Computed values

Calculations on the Cu-Zn-Al compound Cu2ZnAl (P-3m1) with DFT-PBEsol yield a formation energy of -0.14 eV per atom.